Simulation summary

Q: What does r2SCAN meta-GGA give for In₃IrMg₃Ge₂ (space group P-62m, No. 189)?
A: The electric field gradient Vzz at Mg is -1.40 ×10²¹ V/m², the η of the EFG at Mg is 0.20, the abs(CQ) for Mg is 6.73 MHz, the highest NQR transition frequency for Mg is 2.00 MHz, the electric field gradient Vzz at In is 8.19 ×10²¹ V/m² and the η of the EFG at In is 0.73.